DFT results

silver niobium oxide Ag<sub>7</sub>Nb<sub>8</sub>O<sub>24</sub> [R3, no. 146] by r2SCAN meta-GGA -> volume of the conventional unit cell (hexagonal axes) 1594 Å³, number of formula units Z 3
NbCrCaSrO<sub>6</sub> [Pc, no. 7] by DFT (PBEsol) -> unit cell volume (20 atoms) 232.6 Å³, volume per atom 11.63 Å³
intermetallic YbPtGa<sub>2</sub> [Cmcm, no. 63] by r2SCAN meta-GGA -> cell volume V 293.3 Å³, number of formula units Z 4, volume per atom 18.33 Å³
calcium ruthenium niobium oxide Ca<sub>2</sub>RuNbO<sub>6</sub> [P4/mmm, no. 123] by DFT (PBE) -> cell volume V (Z = 1) 125.5 Å³
intermetallic YCoGa<sub>5</sub> [P4/mmm, no. 123] by PET-MAD-S 1.6 (machine-learned potential) -> cell volume 118.6 Å³, number of atoms in the cell 7, volume per atom 16.94 Å³
Ta<sub>4</sub>AuBi<sub>10</sub>LaO<sub>28</sub> [P1, no. 1] by r2SCAN meta-GGA -> unit cell volume 650.3 Å³, number of formula units Z 1
sodium yttrium gold oxide Na<sub>2</sub>YAuO<sub>3</sub> [P4/mmm, no. 123] by r2SCAN+rVV10 -> volume of the conventional unit cell 95.20 Å³, number of formula units Z 1, volume per atom 13.60 Å³
intermetallic RhAl<sub>7</sub> [P4/mmm, no. 123] by PET-OMat-S (machine-learned potential) -> unit cell volume 124.0 Å³, number of formula units Z 1
normal spinel dimagnesium titanate by DFT (PBEsol) -> unit-cell volume 587.9 Å³, number of formula units Z 8
calcium gold phosphide CaAuP [Cmcm, no. 63] by PET-OMat-S (machine-learned potential) -> unit cell volume 254.3 Å³, number of formula units Z 4, volume per atom 21.19 Å³
palladium(II,IV) fluoride [R-3c, no. 167] by DFT (PBEsol) -> volume of the conventional unit cell (hexagonal axes) 320.1 Å³, number of formula units Z 6
C8H12B2N4O5 [P21212] by r2SCAN+rVV10 -> volume of the conventional unit cell 547.5 Å³, number of formula units Z 2, volume per atom 8.830 Å³
intermetallic Y<sub>2</sub>Ir<sub>2</sub>Zn [Immm, no. 71] by revTPSS -> volume of the conventional unit cell 196.2 Å³, number of formula units Z 2
bismuth indium gallium sulfide BiIn<sub>2</sub>GaS<sub>6</sub> [P2<sub>1</sub>/m, no. 11] by r2SCAN meta-GGA -> unit cell volume 477.6 Å³, number of formula units Z 2, volume per atom 23.88 Å³
magnesium zinc oxide MgZnO<sub>2</sub> [P3m1, no. 156] by DFT-LDA -> conventional cell volume 45.85 Å³, number of formula units Z 1, volume per atom 11.46 Å³
intermetallic Zn<sub>2</sub>InAl<sub>2</sub> [I4/mmm, no. 139] by r2SCAN+SOC -> unit cell volume 183.0 Å³, number of formula units Z 2, volume per atom 18.30 Å³
SnCdSe2 [P4/mmm] by r2SCAN meta-GGA -> conventional cell volume (Z = 1) 99.94 Å³
InBN<sub>2</sub> [P3m1, no. 156] by DFT (PBEsol) -> volume of the unit cell (4 atoms) 41.53 Å³
Ag2InGaTeSe3 [P1] by r2SCAN-L -> unit-cell volume 225.5 Å³, number of formula units Z 1
Zr<sub>2</sub>Li<sub>2</sub>CN<sub>2</sub> [R-3m, no. 166] by r2SCAN meta-GGA -> volume of the unit cell (hexagonal axes) 231.0 Å³, number of atoms in the cell 21
rutile titania [P4<sub>2</sub>/mnm, no. 136] by DFT-LDA -> volume of the unit cell 60.55 Å³, number of atoms in the cell 6
CaCr2B6 [Immm] by r2SCAN+rVV10 -> unit cell volume (18 atoms) 163.5 Å³
intermetallic CaScFe<sub>4</sub> [F-43m, no. 216] by MACE-MPA-0 (machine-learned potential) -> unit cell volume 369.6 Å³, number of formula units Z 4, volume per atom 15.40 Å³
MgGe2O3 [P4mm] by DFT-LDA -> unit cell volume 167.4 Å³, number of formula units Z 2
rubidium potassium palladium chloride Rb<sub>2</sub>KPdCl<sub>6</sub> [I4/m, no. 87] by DFT (PBEsol) -> unit cell volume (Z = 2) 577.0 Å³, volume per atom 28.85 Å³
Sn<sub>2</sub>Ca<sub>3</sub>As<sub>2</sub>Se<sub>2</sub> [P-3m1, no. 164] by r2SCAN meta-GGA -> volume of the conventional unit cell 236.5 Å³, number of formula units Z 1
Ga<sub>2</sub>TeSe [Pnma, no. 62] by DFT-LDA -> unit cell volume (16 atoms) 431.6 Å³, volume per atom 26.98 Å³
molybdenum iridium platinum boride Mo<sub>2</sub>Ir<sub>2</sub>PtB<sub>5</sub> [Imm2, no. 44] by r2SCAN meta-GGA -> unit cell volume (20 atoms) 214.8 Å³
AuLa<sub>4</sub>AsTe<sub>2</sub> [P2/m, no. 10] by r2SCAN+rVV10 -> cell volume 254.0 Å³, number of atoms in the cell 8, volume per atom 31.75 Å³
ZrNbGaC [P-6m2] by r2SCAN-L -> unit cell volume 124.8 Å³, number of atoms in the cell 8, volume per atom 15.61 Å³
thallium(I) orthovanadate [Imm2, no. 44] by r2SCAN meta-GGA -> conventional cell volume 314.7 Å³, number of atoms in the cell 16
AcCsOSe [R3m, no. 160] by AM05 -> cell volume V (hexagonal axes, Z = 3) 363.0 Å³, volume per atom 30.25 Å³